Simulation summary

KWSbO6 in Imma; r2SCAN with independent particles and HSE06's gap, at long wavelengths; long-wavelength birefringence in the independent-particle approximation 0.062; static refractive index in the independent-particle approximation 1.97